First-principles data

- orthorhombic Sc2NiAs [No. 38]: hybrid DFT (HSE06) volume of the unit cell (8 atoms) 141.2 Å³, volume per atom 17.65 Å³
- Sc2IrAuGa4 [Amm2]: DFT (r2SCAN) volume of the unit cell 273.3 Å³, number of atoms in the cell 16, volume per atom 17.08 Å³
- orthorhombic Na2Pd3O4 [No. 71]: DFT (r2SCAN) volume of the unit cell (18 atoms) 219.4 Å³
- W7Al [P4/mmm]: DFT (r2SCAN) volume of the unit cell (8 atoms) 126.0 Å³, volume per atom 15.75 Å³
- rhombohedral Nb2CuAl3 [No. 166]: PET-OMat-S (machine-learned potential) volume of the unit cell (hexagonal axes, Z = 3) 275.9 Å³
- orthorhombic Ti3AsN [No. 63]: DFT (r2SCAN) volume of the unit cell 265.0 Å³, number of atoms in the cell 20
- alpha-ThSi2-type lanthanum disilicide [No. 141]: hybrid DFT (HSE06) volume of the unit cell (Z = 4) 260.6 Å³
- Ca2Co3Fe2O10 [P1]: DFT (r2SCAN) volume of the unit cell 190.4 Å³, number of formula units Z 1, volume per atom 11.20 Å³
- orthorhombic Zr5Si2Se2 [No. 64]: DFT (r2SCAN) volume of the unit cell (Z = 4) 688.3 Å³
- cubic Ca4GeBr4 [No. 215]: PET-OMat-S (machine-learned potential) volume of the unit cell 326.2 Å³, number of atoms in the cell 9, volume per atom 36.25 Å³
- rhombohedral ordered Ge0.125Si0.875C [No. 160]: r2SCAN+rVV10 volume of the unit cell (hexagonal axes, 48 atoms) 503.7 Å³
- bcc indium metal: PW91 volume of the unit cell (2 atoms) 54.93 Å³
- rhombohedral K5AuAs2 [No. 166]: DFT (r2SCAN) volume of the unit cell (hexagonal axes, Z = 3) 761.4 Å³
- tetragonal KAuC2 [No. 123]: DFT (PBEsol) volume of the unit cell 92.52 Å³, number of atoms in the cell 4
- ScMg2Au [Cmcm]: DFT (r2SCAN) volume of the unit cell (16 atoms) 334.6 Å³
- orthorhombic YMg5Pt [No. 63]: DFT (r2SCAN) volume of the unit cell (Z = 4) 614.3 Å³